Formula  Symmetry  Case  Method  Remark  Result
K₂SCl₆  Fm-3m, cubic  -  r²SCAN+rVV10  -  mean Bader basin volume V_Bader of K 20.9 Å³; mean Bader basin volume V_Bader of S 11.6 Å³; mean Bader basin volume V_Bader of Cl 28.2 Å³
WTi₄  P2₁/m, monoclinic  (001) surface plane, 13.8 Å film  DFT (PBEsol)  -  surface energy γ 2.07 J m⁻²
Ir₂NiCoLa₈  Cmmm, orthorhombic  -  r2SCAN meta-GGA  -  wavelength of the dip in reflectivity 450 nm; R at the reflectance dip 41 %
BaRhF5  C2/c  -  r2SCAN meta-GGA  -  me* 1.50 m0
Pmc21 AlGaN2(100) [wurtzite (11-20)] on Cmcm MgTi2O5(110)  -  -  r²SCAN+rVV10 with HSE06 band edges  -  valence band offset ΔEv (positive if lower in MgTi₂O₅) 1.92 eV; conduction band offset ΔEc (positive if lower in MgTi₂O₅) 1.86 eV
Ga₂InN₂As  P3m1, trigonal  +1.2% biaxial strain in the (10-10) plane  SevenNet-l3i5 (machine-learned potential)  without LO-TO splitting  highest optical phonon frequency at Γ 502 1/cm
Ni₂MgGe₂  I4/mmm, tetragonal  -  r2SCAN meta-GGA  -  elastic constant C11 144 GPa; elastic constant C12 73.9 GPa; elastic constant C13 105 GPa; elastic constant C33 187 GPa; elastic constant C44 12.9 GPa; elastic constant C66 -0.1 GPa
ScGe  Immm  -  r2SCAN meta-GGA  -  mean net atomic charge of Sc from Bader analysis 1.48 e; mean net atomic charge of Ge from Bader analysis -1.48 e
Cu₂LaAs₂O₄Te₂  C2/m, monoclinic  -  r2SCAN meta-GGA  -  spectral width of the indefinite-permittivity range 0.74 eV; mean imaginary dielectric constant ε₂ due to interband transitions at wavelengths of 800 to 2500 nm 3.5
RbCs₂SbBr₆  P2₁/c, monoclinic  Sb-121 Moessbauer spectrometry  r²SCAN+rVV10  -  δ(Sb) relative to InSb -9.88 mm/s; eQV_zz(Sb) 0.49 mm/s; Vzz(Sb) -1.12 ×10²¹ V/m²; Sb-site field-gradient asymmetry parameter 0.82
CaBi₂O₉P₂  Pnma, orthorhombic  -  r²SCAN shifted to the HSE06 gap + spin-orbit coupling  -  energy at which direct absorption first reaches 1 per micrometre 3.45 eV; calculated absorption onset relative to the band gap 0.07 eV; energy at which direct absorption first reaches 10 per micrometre 3.96 eV; linear absorption coefficient (direct transitions, 589 nm) 0.00 per μm; limiting efficiency of a 0.5-micrometre-thick solar cell based on the direct absorption spectrum 1.0 %
PdFe₂Zr₈  C2/m, monoclinic  -  r2SCAN meta-GGA  -  worst-axis resistivity scaling figure of merit ρ0 × λ 36.8 ×10⁻¹⁶ Ω m²
YSm₂Zn  P4mm, tetragonal  -  DFT (PBEsol)  without LO-TO splitting  highest optical phonon frequency at Γ 145 1/cm
spinel zinc gallate  -  gallium vacancy (V_Ga)  r²SCAN with HSE06 band edges  -  (2-/3-) CTL above the VBM 2.64 eV; (2-/3-) CTL below the CBM 1.76 eV
B1 potassium hydride  -  interstitial hydrogen (Hᵢ), in equilibrium with the phases into which the crystal would decompose  r²SCAN with HSE06 band edges  further charges may be stable  defect formation energy at mid-gap 1.15 eV
Y₃La₂Si₄  P2₁/c, monoclinic  (100) surface plane, Si termination above La  r2SCAN meta-GGA  -  mean tensile surface stress (τ11 + τ22)/2 0.3 N/m